DFT results

We ran r²SCAN on STeZn2 [P-4m2, #115] and found that its shear modulus μ is 29.2 GPa, its modulus of elasticity in tension is 75.5 GPa, its Poisson's ratio ν is 0.29, its density is 5.06 g/cm^3, its modulus of hydrostatic compression is 61.1 GPa and its universal anisotropy is 0.69.
We ran GGA-PBEsol on Sc12Co5Al [Immm] and found that its shear modulus μ is 41 GPa and its modulus of elasticity in tension is 105 GPa.
We ran r²SCAN on AlHfScZr [Pmmm, #47] and found that its shear modulus μ is 53.1 GPa, its modulus of elasticity in tension is 134 GPa, its Poisson's ratio ν is 0.26, its density is 6.86 g/cm^3, its modulus of hydrostatic compression is 92.2 GPa and its universal anisotropy is 0.32.
We ran r2SCAN+D4 on O18S6 [P-1, #2] and found that its shear modulus μ is 8 GPa and its modulus of elasticity in tension is 19 GPa.
We ran r2SCAN+rVV10 on α-ZrNCl [Pmmn] and found that its shear modulus μ is 32.8 GPa, its modulus of elasticity in tension is 79.1 GPa, its Poisson's ratio ν is 0.20, its density is 3.96 g/cm^3, its modulus of hydrostatic compression is 26.6 GPa and its universal anisotropy is 6.2.
We ran r²SCAN on GdY15O24 [C2] and found that its shear modulus μ is 65.6 GPa, its modulus of elasticity in tension is 171 GPa, its Poisson's ratio ν is 0.31, its density is 5.19 g/cm^3, its modulus of hydrostatic compression is 148 GPa and its universal anisotropy is 0.11.
When FeGd2Ni [P63/mmc, #194] is calculated with r²SCAN, the shear modulus μ is 22 GPa and the modulus of elasticity in tension is 57 GPa.
When Sc5Se7 [C2/m, #12] is calculated with r²SCAN, the shear modulus μ is 38.6 GPa, the modulus of elasticity in tension is 98.6 GPa, the Poisson's ratio ν is 0.28, the density is 4.84 g/cm^3, the modulus of hydrostatic compression is 74.4 GPa and the universal anisotropy is 0.64.
When BaFeNbO6Pb [Aem2, #39] is calculated with r2SCAN+U, the shear modulus μ is 66 GPa and the modulus of elasticity in tension is 167 GPa.
When Ga2Mn6N [P4/mmm, #123] is calculated with r²SCAN, the shear modulus μ is 59.7 GPa, the modulus of elasticity in tension is 146 GPa, the Poisson's ratio ν is 0.22, the density is 6.54 g/cm^3, the modulus of hydrostatic compression is 87.1 GPa and the universal anisotropy is 0.09.
We ran r2SCAN+U on Cu3Fe4LuO12 [Im-3, #204] and found that its shear modulus μ is 100 GPa, its modulus of elasticity in tension is 260 GPa, its Poisson's ratio ν is 0.30, its density is 6.53 g/cm^3, its modulus of hydrostatic compression is 213 GPa and its universal anisotropy is 0.00.
When WNiPd [Pmmn] is calculated with r²SCAN, the shear modulus μ is 106 GPa and the modulus of elasticity in tension is 281 GPa.
When AsGaInP [R3m, #160] is calculated with r²SCAN, the shear modulus μ is 39 GPa and the modulus of elasticity in tension is 97 GPa.
When CuNaS3Th [Cmcm, #63] is calculated with r²SCAN, the shear modulus μ is 19.2 GPa, the modulus of elasticity in tension is 49.4 GPa, the Poisson's ratio ν is 0.29, the density is 5.06 g/cm^3, the modulus of hydrostatic compression is 33.9 GPa and the universal anisotropy is 3.9.
We ran r²SCAN on AgAlF6Sr [P-31c, #163] and found that its shear modulus μ is 21.8 GPa, its modulus of elasticity in tension is 58.7 GPa, its Poisson's ratio ν is 0.34, its density is 4.24 g/cm^3, its modulus of hydrostatic compression is 55.8 GPa and its universal anisotropy is 1.7.
We ran r²SCAN on Sr2CaSn6 [C2/m] and found that its shear modulus μ is 13.5 GPa, its modulus of elasticity in tension is 36.2 GPa, its Poisson's ratio ν is 0.34, its density is 5.51 g/cm^3, its modulus of hydrostatic compression is 36.8 GPa and its universal anisotropy is 0.99.
When Ba2NPtRh [P4/mmm, #123] is calculated with r2SCAN+rVV10, the shear modulus μ is 32.9 GPa, the modulus of elasticity in tension is 86.0 GPa, the Poisson's ratio ν is 0.31, the density is 8.17 g/cm^3, the modulus of hydrostatic compression is 69.5 GPa and the universal anisotropy is 3.4.
When AuIn2Na [Cmcm, #63] is calculated with r²SCAN, the shear modulus μ is 22.8 GPa, the modulus of elasticity in tension is 59.6 GPa, the Poisson's ratio ν is 0.31, the density is 8.07 g/cm^3, the modulus of hydrostatic compression is 51.9 GPa and the universal anisotropy is 0.36.
When Cs2HgSnTe4 [P4/nbm, #125] is calculated with r2SCAN+rVV10, the shear modulus μ is 11 GPa and the modulus of elasticity in tension is 27 GPa.
When Cu8MnZn2 [P-1, #2] is calculated with r²SCAN, the shear modulus μ is 52.0 GPa, the modulus of elasticity in tension is 139 GPa, the Poisson's ratio ν is 0.34, the density is 8.67 g/cm^3, the modulus of hydrostatic compression is 143 GPa and the universal anisotropy is 2.3.
We ran r²SCAN on gugiaite (BeCa2O7Si2) and found that its shear modulus μ is 67 GPa and its modulus of elasticity in tension is 168 GPa.
In the lab, BaO3Ti (P63/mmc) shows a density of 5.806 g/cm³ (hexagonal). In the lab, BaO3Ti (P4mm) shows a shear modulus of 37 GPa (298 K), a Young's modulus of 110 GPa (ceramic, poled) and a Poisson's ratio of 0.325 (298 K). In the lab, BaO3Ti (tetragonal, P4mm) shows a bulk modulus of 177 GPa (polycrystal, 293 K, isotropic average from single-crystal data). When hexagonal BaO3Ti is calculated with r²SCAN, the shear modulus μ is 85.3 GPa, the modulus of elasticity in tension is 216 GPa, the Poisson's ratio ν is 0.27, the density is 5.86 g/cm^3, the modulus of hydrostatic compression is 155 GPa and the universal anisotropy is 0.21.
We ran r²SCAN on As2O7SrZn [P21/c, #14] and found that its shear modulus μ is 34 GPa and its modulus of elasticity in tension is 86 GPa.
Experiment gives F6HfK2 (C2/c) a density of 4.76 g/cm³. We ran r²SCAN on F6HfK2 [Fm-3m, #225] and found that its shear modulus μ is 6.5 GPa, its modulus of elasticity in tension is 17.4 GPa, its Poisson's ratio ν is 0.34, its density is 4.00 g/cm^3, its modulus of hydrostatic compression is 17.9 GPa and its universal anisotropy is 0.07.